First-principles data

[HSE06 hybrid DFT] orthorhombic La2Ta3O8S2 (Pnnm), interstitial H: trap level Et − Ev (+1/0) = 0.68 eV, donor ionization energy (+1/0) = 1.12 eV, acceptor ionization energy (0/-1) = 1.23 eV, trap depth Ec − Et (0/-1) = 0.57 eV